Within r2SCAN+rVV10, orthorhombic ScNaCs₂Sb₂ in No. 72 is found to have a bulk-to-shear modulus ratio of 2.27, a longitudinal wave velocity of 2.79 km s⁻¹, a shear wave velocity of 1.47 km s⁻¹, a v_m of 1.65 km s⁻¹, a Debye temp. of 145 K and a minimum lattice thermal conductivity of 0.28 W/(m·K).
Within r2SCAN+U, K4MnMo3O12 in P-1 is found to have an incompressibility of 27 GPa.
Within r2SCAN+rVV10, Ba6Ag2Zn in Fmmm is found to have an incompressibility of 17 GPa.
Mg2RhPt3Si4 in P-4m2 was studied in r²SCAN, where its electronic density of states N(E_F) with SO coupling equals 0.32 per eV per atom and its E_coh (SOC) equals 4.98 eV/atom.
Within r²SCAN, ZrAu3Zn6 in P21/m is found to have an unscreened plasma frequency of 3.03 eV, an rms electron group velocity at E_F of 4.20 ×10⁵ m/s, a product of resistivity and mean free path of 24.7 ×10⁻¹⁶ Ω m², a lowest Drude plasma frequency of 2.57 eV, a Drude plasma energy (maximum over directions) of 3.69 eV and a ρ_0λ along the best axis of 17.7 ×10⁻¹⁶ Ω m².
Within r²SCAN, monoclinic Pt₃La₆C in No. 14 is found to have an electronic DOS at the Fermi energy of 0.85 per eV per atom.
β-TiAl₂O₅ was studied in MACE-MPA-0 (machine-learned potential), where its VRH shear modulus G equals 92.81 GPa, its Hill Young's modulus E_H equals 237.1 GPa, its ν_H equals 0.277, its speed of sound (longitudinal, polycrystalline) equals 9.148 km s⁻¹, its shear sound speed (polycrystalline) equals 5.078 km s⁻¹ and its elastic Debye temperature θ_D equals 769.3 K. In experiments on TiAl2O5 (Cmcm), the Young's modulus is 17 GPa (ceramic) and the Poisson's ratio is 0.2.
Within r2SCAN+SOC, tetragonal AuPt in No. 123 (1/1 superlattice) is found to have a DOS near E_F (about ±0.4 eV) of 0.810 states/eV per atom, an intraband plasma frequency ω_p (isotropic average) of 6.387 eV, an intraband plasma energy for polarisation parallel to the basal plane of 6.672 eV, an unscreened plasma frequency along c of 5.774 eV, a bulk resistivity × MFP, directional mean of 8.208 10⁻¹⁶ Ω m² and a product of resistivity and electron mean free path in the ab plane of 7.386 10⁻¹⁶ Ω m².